At the r2SCAN level, CsTl(NO3)2 [C2/c] shows a number of 5p electrons per cesium atom in filled states of 6.0, a mean energy of the filled cesium 5p states measured from the valence band edge of -6.00 eV, a number of 6s electrons per thallium atom in filled states of 1.9, a mean energy of the filled thallium 6s states measured from the valence band edge of -2.30 eV, a number of 6p electrons per thallium atom in filled states of 0.5 and a mean energy of the filled thallium 6p states measured from the valence band edge of -4.30 eV.
According to r2SCAN, BaCrOsO6 [P312] has a number of 5p electrons per barium atom in filled states of 5.9, a mean energy of the filled barium 5p states measured from the valence band edge of -11.81 eV, a number of 3d electrons per chromium atom in filled states of 4.0, a mean energy of the filled chromium 3d states measured from the valence band edge of -2.94 eV, a number of 5d electrons per osmium atom in filled states of 4.9 and a mean energy of the filled osmium 5d states measured from the valence band edge of -5.95 eV.
According to r2SCAN, Pa4VO10 [R-3m] has a number of 6d electrons per protactinium atom in filled states of 1.5, a normalized first moment of the occupied Pa 6d projected density of states about EF of -7.08 eV, a number of 5f electrons per protactinium atom in filled states of 1.7, a normalized first moment of the occupied Pa 5f projected density of states about EF of -3.65 eV, a number of 3d electrons per vanadium atom in filled states of 3.2 and a normalized first moment of the occupied V 3d projected density of states about EF of -3.11 eV.
According to r2SCAN, PdPtZn [Cm] has a number of 4d electrons per palladium atom in filled states of 9.4, a normalized first moment of the occupied Pd 4d projected density of states about EF of -2.78 eV, a number of 5d electrons per platinum atom in filled states of 9.2, a normalized first moment of the occupied Pt 5d projected density of states about EF of -3.01 eV, a number of 3d electrons per zinc atom in filled states of 10 and a normalized first moment of the occupied Zn 3d projected density of states about EF of -7.13 eV.
At the r2SCAN+rVV10 level, Cs4GeSe4 [P42/nmc] shows a number of 5p electrons per cesium atom in filled states of 6.0, a mean energy of the filled cesium 5p states measured from the valence band edge of -8.11 eV, a number of 4s electrons per germanium atom in filled states of 1.3, a mean energy of the filled germanium 4s states measured from the valence band edge of -8.97 eV, a number of 4p electrons per germanium atom in filled states of 2.3 and a number of 4p electrons per selenium atom in filled states of 5.0.
At the r2SCAN+rVV10 level, Ba2Bi3Sb2 [C2/m] shows a number of 5s electrons per antimony atom in filled states of 1.8, a normalized first moment of the occupied Sb 5s projected density of states about EF of -9.00 eV, a number of 5p electrons per antimony atom in filled states of 3.8 and a normalized first moment of the occupied Sb 5p projected density of states about EF of -2.45 eV.
According to r2SCAN+rVV10, Na3CeSn2Se6 [C2/m] has a number of 4p electrons per selenium atom in filled states of 4.7 and a normalized first moment of the occupied Se 4p projected density of states about EF of -2.48 eV.
According to r2SCAN+U, MgV3(P2O7)2 [P21/c] has a number of 3d electrons per vanadium atom in filled states of 3.5, a mean energy of the filled vanadium 3d states measured from the valence band edge of -1.03 eV, a number of 3p electrons per phosphorus atom in filled states of 1.0, a mean energy of the filled phosphorus 3p states measured from the valence band edge of -8.06 eV, a number of 2p electrons per oxygen atom in filled states of 4.9 and a mean energy of the filled oxygen 2p states measured from the valence band edge of -5.92 eV.
According to r2SCAN+rVV10, K5NaO2Cl2 [Amm2] has a number of 3p electrons per potassium atom in filled states of 6.0, a mean energy of the filled potassium 3p states measured from the valence band edge of -13.78 eV, a number of 2p electrons per oxygen atom in filled states of 5.4, a mean energy of the filled oxygen 2p states measured from the valence band edge of -0.51 eV, a number of 3p electrons per chlorine atom in filled states of 5.7 and a mean energy of the filled chlorine 3p states measured from the valence band edge of -4.18 eV.
At the r2SCAN level, Ti2NbSi [P4/mmm] shows a number of 3d electrons per titanium atom in filled states of 2.9, a normalized first moment of the occupied Ti 3d projected density of states about EF of -1.51 eV, a number of 4d electrons per niobium atom in filled states of 4.6, a normalized first moment of the occupied Nb 4d projected density of states about EF of -1.64 eV, a number of 3p electrons per silicon atom in filled states of 3.2 and a normalized first moment of the occupied Si 3p projected density of states about EF of -3.17 eV.
According to r2SCAN, Ba6Sc2Al4O15 [P2/c] has a number of 5p electrons per barium atom in filled states of 5.9, a mean energy of the filled barium 5p states measured from the valence band edge of -10.39 eV, a number of 3d electrons per scandium atom in filled states of 1.2, a mean energy of the filled scandium 3d states measured from the valence band edge of -2.33 eV, a number of 3p electrons per aluminum atom in filled states of 0.8 and a mean energy of the filled aluminum 3p states measured from the valence band edge of -2.66 eV.
At the r2SCAN level, Ca3Au7Ge4 [C2/m] shows a number of 5d electrons per gold atom in filled states of 9.7, a normalized first moment of the occupied Au 5d projected density of states about EF of -4.91 eV, a number of 4s electrons per germanium atom in filled states of 1.7, a normalized first moment of the occupied Ge 4s projected density of states about EF of -8.74 eV, a number of 4p electrons per germanium atom in filled states of 3.4 and a normalized first moment of the occupied Ge 4p projected density of states about EF of -3.34 eV.
According to r2SCAN+U+rVV10, Tl2CuCrBr6 [Fm-3m] has a number of 6s electrons per thallium atom in filled states of 2.0, a mean energy of the filled thallium 6s states measured from the valence band edge of -4.13 eV, a number of 6p electrons per thallium atom in filled states of 0.8, a number of 3d electrons per copper atom in filled states of 9.7, a mean energy of the filled copper 3d states measured from the valence band edge of -1.10 eV and a number of 3d electrons per chromium atom in filled states of 4.6.
At the r2SCAN+rVV10 level, Tl3MgCl5 [I4/mcm] shows a number of 6s electrons per thallium atom in filled states of 1.9, a mean energy of the filled thallium 6s states measured from the valence band edge of -3.30 eV, a number of 6p electrons per thallium atom in filled states of 0.8, a number of 3p electrons per chlorine atom in filled states of 5.6 and a mean energy of the filled chlorine 3p states measured from the valence band edge of -2.19 eV.
According to r2SCAN+rVV10, K6BrCl5 [C2/m] has a number of 3p electrons per potassium atom in filled states of 6.0, a mean energy of the filled potassium 3p states measured from the valence band edge of -11.03 eV, a number of 4p electrons per bromine atom in filled states of 5.8, a mean energy of the filled bromine 4p states measured from the valence band edge of -0.20 eV, a number of 3p electrons per chlorine atom in filled states of 5.8 and a mean energy of the filled chlorine 3p states measured from the valence band edge of -0.64 eV.
At the r2SCAN level, TlAcTeO6 [P-31c] shows a number of 6s electrons per thallium atom in filled states of 0.7, a mean energy of the filled thallium 6s states measured from the valence band edge of -5.21 eV, a number of 6p electrons per thallium atom in filled states of 0.7, a mean energy of the filled thallium 6p states measured from the valence band edge of -2.81 eV, a number of 6d electrons per actinium atom in filled states of 0.9 and a mean energy of the filled actinium 6d states measured from the valence band edge of -2.67 eV.
At the r2SCAN level, Y2CrIr3 [R-3m] shows a number of 4d electrons per yttrium atom in filled states of 2.1, a normalized first moment of the occupied Y 4d projected density of states about EF of -2.80 eV, a number of 3d electrons per chromium atom in filled states of 5.0, a normalized first moment of the occupied Cr 3d projected density of states about EF of -2.23 eV, a number of 5d electrons per iridium atom in filled states of 8.0 and a normalized first moment of the occupied Ir 5d projected density of states about EF of -3.01 eV.
At the r2SCAN+rVV10 level, K3Tm3NpS8 [R-3m] shows a number of 3p electrons per potassium atom in filled states of 6.0, a mean energy of the filled potassium 3p states measured from the valence band edge of -13.13 eV, a number of 5d electrons per thulium atom in filled states of 1.8, a number of 6d electrons per neptunium atom in filled states of 2.3, a number of 5f electrons per neptunium atom in filled states of 3.9 and a mean energy of the filled neptunium 5f states measured from the valence band edge of -0.49 eV.
According to r2SCAN+rVV10, CaCuSbTe3 [P21/m] has a number of 3d electrons per copper atom in filled states of 9.8, a mean energy of the filled copper 3d states measured from the valence band edge of -2.43 eV, a number of 5s electrons per antimony atom in filled states of 1.9, a mean energy of the filled antimony 5s states measured from the valence band edge of -9.09 eV, a number of 5p electrons per antimony atom in filled states of 2.6 and a number of 5s electrons per tellurium atom in filled states of 1.8.
According to r2SCAN, NbRuGe [Ima2] has a number of 4p electrons per germanium atom in filled states of 2.8 and a normalized first moment of the occupied Ge 4p projected density of states about EF of -4.25 eV.
At the r2SCAN level, PtAs [P-3m1] shows a number of 5d electrons per platinum atom in filled states of 8.8, a normalized first moment of the occupied Pt 5d projected density of states about EF of -3.57 eV, a number of 4s electrons per arsenic atom in filled states of 1.7, a normalized first moment of the occupied As 4s projected density of states about EF of -11.40 eV, a number of 4p electrons per arsenic atom in filled states of 3.3 and a normalized first moment of the occupied As 4p projected density of states about EF of -4.08 eV.
According to r2SCAN+rVV10, (NH4)2ReI6 [P4/mnc] has a number of 5p electrons per iodine atom in filled states of 5.4 and a mean energy of the filled iodine 5p states measured from the valence band edge of -1.77 eV.
At the r2SCAN level, La5Ge3F [I4/mcm] shows a number of 5d electrons per lanthanum atom in filled states of 2.0, a normalized first moment of the occupied La 5d projected density of states about EF of -1.87 eV, a number of 4f electrons per lanthanum atom in filled states of 0.2, a normalized first moment of the occupied La 4f projected density of states about EF of -1.54 eV, a number of 4s electrons per germanium atom in filled states of 1.4 and a normalized first moment of the occupied Ge 4s projected density of states about EF of -7.96 eV.
According to r2SCAN+U+rVV10, Tl3In3CrCl8 [C2/m] has a number of 3d electrons per chromium atom in filled states of 4.6, a mean energy of the filled chromium 3d states measured from the valence band edge of -1.78 eV, a number of 3p electrons per chlorine atom in filled states of 5.5 and a mean energy of the filled chlorine 3p states measured from the valence band edge of -3.41 eV.
According to r2SCAN, V6GeP [Pm-3] has a number of 3d electrons per vanadium atom in filled states of 4.1, a normalized first moment of the occupied V 3d projected density of states about EF of -1.52 eV, a number of 4s electrons per germanium atom in filled states of 1.3, a normalized first moment of the occupied Ge 4s projected density of states about EF of -9.77 eV, a number of 4p electrons per germanium atom in filled states of 3.3 and a normalized first moment of the occupied Ge 4p projected density of states about EF of -3.62 eV.
According to r2SCAN, Zr6In5Sn [Immm] has a number of 4d electrons per zirconium atom in filled states of 3.1, a normalized first moment of the occupied Zr 4d projected density of states about EF of -1.64 eV, a number of 5s electrons per indium atom in filled states of 1.1, a normalized first moment of the occupied In 5s projected density of states about EF of -6.19 eV, a number of 5p electrons per indium atom in filled states of 2.3 and a normalized first moment of the occupied In 5p projected density of states about EF of -2.87 eV.
At the r2SCAN+rVV10 level, Eu4As2O [I4/mmm] shows a number of 4p electrons per arsenic atom in filled states of 3.8, a normalized first moment of the occupied As 4p projected density of states about EF of -2.64 eV, a number of 2p electrons per oxygen atom in filled states of 4.7 and a normalized first moment of the occupied O 2p projected density of states about EF of -5.18 eV.
At the r2SCAN+rVV10 level, PuIBrF [R3m] shows a number of 4p electrons per bromine atom in filled states of 5.3, a mean energy of the filled bromine 4p states measured from the valence band edge of -3.21 eV, a number of 2p electrons per fluorine atom in filled states of 5.5 and a mean energy of the filled fluorine 2p states measured from the valence band edge of -6.48 eV.
According to r2SCAN, Ca8MgCu2 [C2/m] has a number of 3d electrons per copper atom in filled states of 9.9 and a normalized first moment of the occupied Cu 3d projected density of states about EF of -2.92 eV.
At the r2SCAN level, LaCoIr [C2/m] shows a number of 5d electrons per lanthanum atom in filled states of 2.4, a normalized first moment of the occupied La 5d projected density of states about EF of -2.87 eV, a number of 4f electrons per lanthanum atom in filled states of 0.3, a normalized first moment of the occupied La 4f projected density of states about EF of -2.00 eV, a number of 3d electrons per cobalt atom in filled states of 7.7 and a normalized first moment of the occupied Co 3d projected density of states about EF of -2.26 eV.
At the r2SCAN level, garnet-type Sr3Y2Ge3O12 shows a number of 2p electrons per oxygen atom in filled states of 5.1 and a mean energy of the filled oxygen 2p states measured from the valence band edge of -1.53 eV.
At the r2SCAN+U level, Na5V3F14 [Cccm] shows a number of 3d electrons per vanadium atom in filled states of 2.9, a mean energy of the filled vanadium 3d states measured from the valence band edge of -2.40 eV, a number of 2p electrons per fluorine atom in filled states of 5.7 and a mean energy of the filled fluorine 2p states measured from the valence band edge of -4.75 eV.